Task: estimate the hybrid DFT (HSE06) result for CoCr2SnO6 (cobalt chromium tin oxide) (R3, No. 146).
Answer: total magnetic moment per atom 0.30 μ_B/atom

Q: What does r2SCAN+rVV10 give for a (10-10)-oriented surface of FrMnBr3 (francium manganese bromide) (P63/mmc, No. 194) (13.2 Å thick film) (remark: not the ground state)?
A: The total magnetic moment per atom is 1.00 μ_B/atom.

Task: estimate the DFT (r2SCAN) result for Pb2RhOsO6 (lead rhodium osmium oxide) (C2/m, No. 12).
Answer: total magnetic moment per atom 0.00 μ_B/atom

Task: estimate the DFT (r2SCAN) result for intermetallic Zr2NbPd9 (P4/mmm, No. 123).
Answer: total magnetic moment per atom 0.10 μ_B/atom

Task: estimate the DFT-LDA result for intermetallic Hf2Co (Fd-3m, No. 227).
Answer: total magnetic moment per atom 0.00 μ_B/atom

Q: What does DFT (r2SCAN) give for CoPtGe (cobalt platinum germanide) (P21/m, No. 11)?
A: The total magnetic moment per atom is 0.48 μ_B/atom.

Q: What does DFT (r2SCAN) give for Li4ZnReO6 (C2)?
A: The total magnetic moment per atom is 0.00 μ_B/atom.

Q: What does DFT (r2SCAN) give for Sr2AgRhO6 (strontium silver rhodium oxide) (P21/c, No. 14)?
A: The total magnetic moment per atom is 0.40 μ_B/atom.

Q: What does DFT (r2SCAN) give for intermetallic Zr8Fe3Cu (C222, No. 21)?
A: The total magnetic moment per atom is 0.35 μ_B/atom.

Q: What does r2SCAN+U give for LaZnFeSnO6 (Pc)?
A: The total magnetic moment per atom is 0.00 μ_B/atom.

Q: What does DFT (r2SCAN) give for intermetallic Co3Cu5Be2 (P4/mmm, No. 123)?
A: The total magnetic moment per atom is 0.01 μ_B/atom.

Q: What does MGGAC give for a (001)-oriented surface of Al2V2O7 (aluminum vanadium oxide) (C2/c, No. 15) (4.8 Å thick film)?
A: The total magnetic moment per atom is 0.18 μ_B/atom.

Q: What does r2SCAN+rVV10 give for Ba3BiAs (Pnma)?
A: The total magnetic moment per atom is 0.00 μ_B/atom.

Q: What does hybrid DFT (HSE06) give for CsAlSi7P2 (P21/m, No. 11)?
A: The total magnetic moment per atom is 0.00 μ_B/atom.

Q: What does PBEsol+SOC give for VW3S7Te (P3m1, No. 156)?
A: The total magnetic moment per atom is 0.06 μ_B/atom.

Task: estimate the DFT (r2SCAN) result for FePd4Mn4 (C2/m) (remark: not the ground state; doubtful: it relaxed to a cell whose proportions differ from the given one's by over 8%).
Answer: total magnetic moment per atom 2.38 μ_B/atom

Q: What does DFT (PBEsol) give for Ni2Co3 (I4/mmm)?
A: The total magnetic moment per atom is 1.23 μ_B/atom.
In experiments on Co0.6Ni0.4 (alloy, Fm-3m), the saturation moment per atom is 1.33 μB.

Q: What does r2SCAN+rVV10 give for NaSiBO4 (I-4, No. 82)?
A: The total magnetic moment per atom is 0.00 μ_B/atom.

Task: estimate the DFT (r2SCAN) result for intermetallic ScV2Ga4 (I4/mmm, No. 139).
Answer: total magnetic moment per atom 0.00 μ_B/atom

Q: What does DFT (PBEsol) give for MoMn2Pt (P4/mmm)?
A: The total magnetic moment per atom is 0.47 μ_B/atom.

Task: estimate the r2SCAN+rVV10 result for Mg2Hg2Te3I2 (I-4m2).
Answer: total magnetic moment per atom 0.00 μ_B/atom

Task: estimate the DFT (PBEsol) result for Lu5Zr2TiN8 (lutetium zirconium titanium nitride) (C2/m, No. 12).
Answer: total magnetic moment per atom 0.00 μ_B/atom

Task: estimate the r2SCAN+U result for Li3Fe3O8 (lithium iron oxide) (C2/m, No. 12).
Answer: total magnetic moment per atom 0.79 μ_B/atom

Q: What does PBE0 give for Ca16Hf15TeO48 (P1, No. 1)?
A: The total magnetic moment per atom is 0.00 μ_B/atom.

Q: What does DFT (r2SCAN) give for Ta8C5 (tantalum carbide) (P63mc, No. 186)?
A: The total magnetic moment per atom is 0.00 μ_B/atom.

Task: estimate the DFT-LDA result for intermetallic MnFeCo2Ni4 (Pmm2, No. 25) (biaxially strained by -3% in the (001) plane).
Answer: total magnetic moment per atom 1.35 μ_B/atom

Q: What does DFT-LDA give for Co2FeSi (Fm-3m) (+1.8% shear strain between [001] and [110])?
A: The total magnetic moment per atom is 1.26 μ_B/atom.
As measured, unstrained Co2FeSi (L2_1 Heusler, Fm-3m) has a saturation moment per atom of 1.5 μB.

Q: What does optB86b-vdW give for AlSe (P63/mmc)?
A: The total magnetic moment per atom is 0.00 μ_B/atom.

Task: estimate the r2SCAN+rVV10 result for Cu4TiS4 (copper titanium sulfide) (I-42m, No. 121).
Answer: total magnetic moment per atom 0.00 μ_B/atom

Q: What does DFT (r2SCAN) give for Mo3Mn3C (Fd-3m)?
A: The total magnetic moment per atom is 0.41 μ_B/atom.

Task: estimate the DFT (r2SCAN) result for intermetallic Ag2In3 (P-3m1, No. 164).
Answer: total magnetic moment per atom 0.00 μ_B/atom

Task: estimate the r2SCAN+rVV10 result for Na3LiPa2Te6 (sodium lithium protactinium telluride) (C2/m, No. 12).
Answer: total magnetic moment per atom 0.00 μ_B/atom